Simulation summary

Formula & Space group & Case & Functional & Work function φ [eV] \\
\hline
YW4C4(101) slab & #87 & - & DFT-r2SCAN & 3.70 \\
Au5Al6O12(100) slab & #38 & - & DFT-r2SCAN & 5.88 \\
O3-LiTiS2(0001) slab & - & - & DFT-r2SCAN & 2.47 \\
Ba10Bi4O3(101) slab & #139 & top layer half a layer of BaO, then Ba, BaO and Ba & r2SCAN+rVV10 & 2.57 \\
Zr6C3N2(110) slab & #12 & 14.1 Å thick film & DFT-HSE06 & 2.80 \\
ZrB12(100) slab & #225 & top layer 4 B, then 4 B & DFT-r2SCAN & 4.87 \\
hexagonal BaFeO3(10-11) slab & - & top layer Fe, then BaO & DFT-r2SCAN & 3.48 \\
Sr2GaSi3 & Pmm2 & (001) surface, ending in half a plane of Sr over Si, Si, Sr and Si & DFT-r2SCAN & 2.45 \\
YCoSi2(010) slab & #63 & top layer Si, then Y & DFT-r2SCAN & 4.77 \\
ThRu2(111) slab & #227 & top layer Ru, then Th & DFT-r2SCAN & 3.40 \\
Ca3YSe4(010) slab & #65 & top layer Ca2Se2, then CaYSe2 & r2SCAN+rVV10 & 2.12 \\
CoSn4(001) slab & #142 & 17.3 Å thick film & r2SCAN+rVV10 & 4.54 \\
Co4Zn & I4/m & (110) surface, 3.9 Å film & DFT-PBEsol & 4.50 \\
VCr2C(041) slab & #63 & NSP calculation & DFT-r2SCAN & 4.28 \\
CaAu3Zn3 & - & (0001)-oriented film, thickness: approx. 10 Å, indexing: ordered cell, substitution: Sr for outermost Ca & DFT-PBEsol & 2.98 \\
Pt2Au(01-11) slab & #164 & - & DFT-r2SCAN & 5.58 \\
LaRh2B2C & I4/mmm & (101) surface, ending in half a plane of La over Rh & DFT-r2SCAN & 2.70 \\
MnCo2Ga3(103) slab & #123 & - & DFT-r2SCAN & 4.65 \\
BSi2As(110) slab & #122 & 7.2 Å thick film & LAK & 4.62 \\
ScIrAl & Pnma & (100) surface & DFT-r2SCAN & 3.16 \\
HfZr3C4 & Pm-3m & (110) surface, ending in half a plane of Zr2C2 over HfZrC2 & DFT-r2SCAN & 3.71 \\
Ru2CrSn(100) slab & #225 & top layer CrSn, then 2 Ru & DFT-r2SCAN & 3.72 \\
BaAu3Ge(100) slab & #129 & top layer half a layer of BaAuGe, then 2 Au & DFT-r2SCAN & 3.27 \\
Ni3B(100) slab & #62 & top layer Ni, then B & DFT-r2SCAN & 4.81 \\